Formula, Symmetry, Theory, Reflectance at 450 nm [%], Reflectance at 550 nm [%], Reflectance at 633 nm [%], Reflectance at 650 nm [%]
HfNbZn2, #123, r2SCAN meta-GGA, 48, 46, 46, 47